First-principles data

[DFT-r2SCAN] Ba4PtTi2O10 (space group #64): single-crystal elastic constant C11 = 192 GPa, single-crystal elastic constant C12 = 72.2 GPa, single-crystal elastic constant C13 = 60.3 GPa, single-crystal elastic constant C22 = 171 GPa, single-crystal elastic constant C23 = 73.6 GPa, single-crystal elastic constant C33 = 149 GPa
[r2SCAN+rVV10] CaLa5S6 (space group #12): single-crystal elastic constant C11 = 139 GPa, single-crystal elastic constant C12 = 44.6 GPa, single-crystal elastic constant C13 = 64.5 GPa, single-crystal elastic constant C22 = 139 GPa, single-crystal elastic constant C23 = 64.9 GPa, single-crystal elastic constant C33 = 119 GPa
[DFT-r2SCAN] TaRuRhGa (space group #119): single-crystal elastic constant C11 = 345 GPa, single-crystal elastic constant C12 = 200 GPa, single-crystal elastic constant C13 = 197 GPa, single-crystal elastic constant C33 = 367 GPa, single-crystal elastic constant C44 = 116 GPa, single-crystal elastic constant C66 = 162 GPa
[DFT-r2SCAN] PbMoO3(SeO3) (space group #2): single-crystal elastic constant C24 = 0.0 GPa, single-crystal elastic constant C25 = 1.4 GPa, single-crystal elastic constant C26 = 2.2 GPa, single-crystal elastic constant C34 = -1.3 GPa, single-crystal elastic constant C35 = 8.3 GPa, single-crystal elastic constant C36 = 0.2 GPa
[DFT-r2SCAN] Rh2VSi (space group #63): single-crystal elastic constant C44 = 121 GPa, single-crystal elastic constant C55 = 106 GPa, single-crystal elastic constant C66 = 92.4 GPa
[r2SCAN+rVV10] Ag2SnTe2 (space group #6): single-crystal elastic constant C44 = 10.6 GPa, single-crystal elastic constant C55 = 16.0 GPa, single-crystal elastic constant C66 = 3.5 GPa, single-crystal elastic constant C15 = -2.2 GPa, single-crystal elastic constant C25 = -3.1 GPa, single-crystal elastic constant C35 = -3.5 GPa
[r2SCAN+rVV10] CuAsO4 (space group #12): single-crystal elastic constant C46 = -1.6 GPa
[r2SCAN+U] K2Co(SO4)2·6H2O (space group #14): single-crystal elastic constant C44 = 10.3 GPa, single-crystal elastic constant C55 = 15.7 GPa, single-crystal elastic constant C66 = 9.5 GPa, single-crystal elastic constant C15 = -4.5 GPa, single-crystal elastic constant C25 = 0.0 GPa, single-crystal elastic constant C35 = -1.3 GPa
[DFT-r2SCAN] Sr2MgNi4Ge3 (space group #115): single-crystal elastic constant C11 = 137 GPa, single-crystal elastic constant C12 = 54.7 GPa, single-crystal elastic constant C13 = 74.1 GPa, single-crystal elastic constant C33 = 114 GPa, single-crystal elastic constant C44 = 45.1 GPa, single-crystal elastic constant C66 = 28.0 GPa
[r2SCAN+rVV10] Mg2In2Se4S (space group #164): single-crystal elastic constant C11 = 81.5 GPa, single-crystal elastic constant C12 = 35.4 GPa, single-crystal elastic constant C13 = 16.6 GPa, single-crystal elastic constant C33 = 56.1 GPa, single-crystal elastic constant C44 = 11.2 GPa, single-crystal elastic constant C14 = 4.4 GPa
[DFT-r2SCAN] Co6CuGa5 (space group #71): single-crystal elastic constant C44 = 127 GPa, single-crystal elastic constant C55 = 63.6 GPa, single-crystal elastic constant C66 = 131 GPa
[DFT-r2SCAN] Ca3AlAs3 (space group #62): single-crystal elastic constant C44 = 36.9 GPa, single-crystal elastic constant C55 = 34.1 GPa, single-crystal elastic constant C66 = 32.8 GPa